formula  symmetry  functional  result  measured
GaTa4Te4S4  F-43m  r²SCAN+rVV10  site moments (Ta) 0.13 μB  -
MnCuAu2  P4/mmm  r2SCAN  site moments (Mn) 4.19 μB; site moments (Au) 0.06 μB  -
FeV5Te12  P21/m  r²SCAN+rVV10  site moments (Fe) 2.46 μB  -
Sr2ZnRuO6  I4/m  r2SCAN  site moments (Ru) 1.08 μB  -
La3Y4In4  Immm  r2SCAN  site moments (Y) 0.18 μB  -
GaPuO3  Pnma  r²SCAN+U  site moments (Pu) 4.46 μB  -
AgNiSnS4  Imma  r2SCAN  site moments (Ni) 0.93 μB  -
TiCo4Rh  F-43m  r2SCAN  site moments (Ti) -0.78 μB; site moments (Co) 1.90 μB; site moments (Rh) 0.75 μB  -
FeNi3  I4/mmm  r2SCAN  site moments (Fe) 3.12 μB  FeNi3 (Cu3Au type, Pm-3m): ordered moment 2.97 μB (for Fe, ordered, neutron diffraction)
K5EuTaP4  Cc  r²SCAN+rVV10  site moments (Eu) 6.84 μB  -
SrCa2PuSe4  P2/m  r²SCAN+rVV10  site moments (Pu) 5.29 μB  -
CsAgMn2I8  R-3  r²SCAN+U+rVV10  site moments (Ag) -0.18 μB; site moments (Mn) 4.38 μB  -
EuY3V4O16  C222  r2SCAN  site moments (Eu) 5.92 μB  -
SrCuPuSe4  P21/m  r2SCAN  site moments (Cu) -0.10 μB; site moments (Pu) 4.58 μB  -
ScFeCo4  F-43m  r2SCAN  site moments (Sc) -0.40 μB; site moments (Fe) 3.18 μB; site moments (Co) 1.77 μB  -
C24H16CuF6O4  P-1  r²SCAN+rVV10  site moments (Cu) 0.66 μB  -
RbLiPaCl6  P-31c  r²SCAN+rVV10  site moments (Pa) 0.93 μB  -
Sr2CePaP4  P2/m  r²SCAN+rVV10  site moments (Ce) 0.84 μB; site moments (Pa) 0.03 μB  -
GdGaF6  R-3  r2SCAN  site moments (Gd) 6.85 μB  -
ZrTaV4  F-43m  r2SCAN  site moments (Zr) 0.10 μB; site moments (V) 0.27 μB  -
Co2Ir  Cmcm  r2SCAN  site moments (Ir) 0.78 μB  -
CuIrAsO6  P-31c  r2SCAN  site moments (Cu) 0.75 μB; site moments (Ir) 0.74 μB; site moments (O) 0.19 μB  -
CsPu(AsO4)2  P-3  r²SCAN+U  site moments (Pu) 2.82 μB  -
La2Sc2Mg15  R-3m  r2SCAN  site moments (Sc) 0.40 μB  -
CePuO5  C2/c  r²SCAN+U  site moments (Pu) 1.81 μB  -
BaScOsO6  P312  r2SCAN  site moments (Os) 0.45 μB; site moments (O) 0.04 μB  -
CsKNbF6  P-31c  r2SCAN  site moments (Nb) 0.49 μB  -
Tl3ScCr2Se6  C2/m  r2SCAN  site moments (Cr) 2.98 μB  -
Ti3VCo2  P4/mmm  r2SCAN  site moments (V) 1.40 μB; site moments (Co) -1.29 μB  -
MnRhPd14  Amm2  r2SCAN  site moments (Mn) 4.18 μB; site moments (Rh) 1.23 μB  -
Fr2AmCl6  I4/mmm  r²SCAN+rVV10  site moments (Am) 5.08 μB  -
AgCo2F12  P-1  r²SCAN+U+rVV10  site moments (Ag) -0.32 μB; site moments (Co) 3.14 μB  -